Computed values

Pd3Cu5 (Cmmm) by PET-OMAD-S (machine-learned potential) → unit cell volume 202.1 Å³, number of atoms in the cell 16, volume per atom 12.63 Å³
SrGaH (strontium gallium hydride) (R-3m) by r2SCAN meta-GGA → volume of the conventional unit cell (hexagonal axes) 385.6 Å³, number of atoms in the cell 18, volume per atom 21.42 Å³
AgZn2AlSe4 (silver zinc aluminum selenide) (Pm) by PET-OMat-S (machine-learned potential) → cell volume 197.6 Å³, number of formula units Z 1
Li2TaNbO6 (lithium tantalum niobium oxide) (R3) by DFT-LDA → volume of the conventional unit cell (hexagonal axes) 305.8 Å³, number of formula units Z 3
Nb2MoTe6 (niobium molybdenum telluride) (C2/m) by r2SCAN+D3(BJ) → unit-cell volume (18 atoms) 479.5 Å³
Ca(BH4)2 (P42/m) by r2SCAN meta-GGA → volume of the conventional unit cell (Z = 2) 195.4 Å³, volume per atom 8.880 Å³
AgBrCl (P21/m) by rVV10 → unit cell volume 157.5 Å³, number of formula units Z 2, volume per atom 26.26 Å³
Nb2Ru intermetallic (I4/mmm) by DFT (PBEsol) → unit cell volume (Z = 2) 97.10 Å³, volume per atom 16.18 Å³